MACE-MPA-0 (machine-learned potential) run on Bi3AgO6 in #10 (remark: without LO-TO splitting) finished: highest zone-center phonon frequency = 522 cm⁻¹
HSE run on Mn5GePo3 in #129 finished: computed least direct gap = 1.10 eV